Al4InGaN2 (space group P-6m2)
functional: r2SCAN
cell volume: 107.7 Å³
number of formula units Z: 1
volume per atom: 13.47 Å³

Cu3GeS4 (space group P-43m)
functional: r2SCAN+rVV10
conventional cell volume (8 atoms): 141.9 Å³
volume per atom: 17.74 Å³

NbHS2 (space group R3m)
functional: rev-vdW-DF2
unit cell volume (hexagonal axes, Z = 3): 180.0 Å³

Ba4In2O5Cl4 (space group P4/mmm)
functional: r2SCAN
unit cell volume (Z = 1): 315.3 Å³
volume per atom: 21.02 Å³

Rb2TlPO4 (space group Imm2)
functional: r2SCAN
unit-cell volume (Z = 2): 302.7 Å³
volume per atom: 18.92 Å³

Zr4Hf4SiGe3 (space group I4mm)
functional: r2SCAN+SOC
conventional cell volume: 474.5 Å³
number of formula units Z: 2

ZrCuSi2 (space group P4/nmm)
functional: PBE
unit cell volume (8 atoms): 124.9 Å³

MnZnGe (space group P4/nmm)
functional: r2SCAN
volume of the unit cell: 93.24 Å³
number of atoms in the cell: 6

Ta2NiO4Se2 (space group C2/m)
functional: r2SCAN+rVV10
unit cell volume (90 atoms): 1489 Å³
volume per atom: 16.54 Å³

Cu3BiTe4 (space group I-42m)
functional: MACE-MPA-0 (machine-learned potential)
unit cell volume: 471.8 Å³
number of formula units Z: 2

YGeBr (space group P-3m1)
functional: r2SCAN+D4
conventional cell volume: 160.3 Å³
number of atoms in the cell: 6
volume per atom: 26.72 Å³

InBSeF4 (space group F-43m)
functional: LDA
cell volume (Z = 4): 351.8 Å³
volume per atom: 12.56 Å³

Mg5Au2 (space group Ibam)
functional: r2SCAN
unit-cell volume (Z = 4): 544.3 Å³

Ni2Al (space group I4/mmm)
functional: r2SCAN
unit cell volume: 67.50 Å³
number of formula units Z: 2

Cs4RbNaAs2 (space group Amm2)
functional: PBEsol
volume of the unit cell: 663.5 Å³
number of formula units Z: 2

Rb2K4Co2O5 (space group P42/mnm)
functional: r2SCAN+U
unit cell volume: 525.7 Å³
number of formula units Z: 2

RaNi2(AsO4)2 (space group R-3)
functional: r2SCAN+U
unit cell volume (hexagonal axes): 523.0 Å³
number of atoms in the cell: 39

LiTl3Cl6 (space group P21/c)
functional: r2SCAN+rVV10
cell volume (20 atoms): 512.8 Å³
volume per atom: 25.64 Å³

base-centered orthorhombic (BCO) NiTi
functional: LDA
cell volume (8 atoms): 102.8 Å³

KYCdBr6 (space group P-31c)
functional: r2SCAN+rVV10
volume of the conventional unit cell (Z = 2): 616.1 Å³

In2GaAlSe6 (space group Cm)
functional: LDA
volume of the conventional unit cell: 470.6 Å³
number of atoms in the cell: 20

CsTl2CrTe3 (space group P1)
functional: r2SCAN
unit cell volume: 516.6 Å³
number of atoms in the cell: 14

Bi2Sb2S3 (space group R-3m)
functional: r2SCAN+rVV10
unit cell volume (hexagonal axes): 582.3 Å³
number of formula units Z: 3

HfZr2Au (space group P4/mmm)
functional: HISS
unit-cell volume: 86.04 Å³
number of formula units Z: 1